r2SCAN+rVV10 run on SrLa2GaN [No. 123] finished: volume = 26.2 Å³/atom
r2SCAN+rVV10 run on Ho(NO3)3 [No. 14] (remark: 4f levels left out) finished: energy above hull = 0.0 meV/atom, density = 3.74 g/cm³
HSE06+D3 run on beryllium antimonide [No. 206], spin-restricted finished: volume = 17.8 Å³/atom
r2SCAN+rVV10 with HSE06 band edges run on ZnAs2O4 [P21/c], interstitial As, in the growth that favours it most finished: formation energy with Fermi level in mid gap = 3.48 eV
DFT-r2SCAN run on CaLa3Zn3 [No. 65] finished: permittivity at 633 nm (ε1) = -10, permittivity at 633 nm (ε2) = 21
DD-RSH-CAM run on Ba2La4SO7 [No. 160], (0001) in-plane biaxial strain of +1.5% finished: theoretical smallest direct gap = 5.697 eV
MACE-MPA-0 (machine-learned potential) run on Y3Pd2Ga7 [No. 166] finished: bulk modulus = 79 GPa
r2SCAN+rVV10 run on amorphous 10.6BaO-42.3Bi2O3-47.1SiO2 (mol%) (remark: a learned potential made the glass) finished: Cahill-Pohl minimum thermal conductivity at 300 K = 0.52 W/(m K), Cahill-Pohl minimum thermal conductivity at high temperature = 0.54 W/(m K), longitudinal speed of sound = 2.98 km/s, transverse speed of sound = 1.64 km/s
r2SCAN+rVV10 run on Cs4HClF2 [No. 10] finished: formation energy = -2.08 eV/atom
SevenNet-l3i5 (machine-learned potential) run on TaNbW3 [I4mm] finished: volume = 16.8 Å³/atom
r2SCAN+D3(BJ)-ATM run on HfZrTi2N4 [No. 47] finished: density of states within about 0.2 eV of the Fermi level = 0.404 states/eV per atom
DFT-r2SCAN run on Mg9Si5 [No. 176] finished: energy above hull = 70 meV/atom, cohesive energy = 2.89 eV/atom, density = 2.20 g/cm³
DFT-r2SCAN run on Zr71Ta19Cu10 amorphous alloy (remark: a learned potential made the glass; some cells are partly ordered) finished: harmonic heat capacity (500 K) = 0.233 J/(g K), harmonic heat capacity (600 K) = 0.234 J/(g K)
r2SCAN+SOC run on Ta2Li [No. 11] finished: density of states within about 0.2 eV of the Fermi level = 1.037 states/eV per atom
DFT-PBEsol run on Co2FeAl [No. 225] finished: electron phonon coupling lambda (carriers by spin, minority) = 0.024, transport electron phonon coupling (carriers by spin, minority) = 0.03
DFT-r2SCAN run on SrGa2(SeO3)4 [No. 2] finished: mean Bader basin volume (Sr) = 17.7 Å³, mean Bader basin volume (Ga) = 7.0 Å³, mean Bader basin volume (Se) = 14.8 Å³, mean Bader basin volume (O) = 14.3 Å³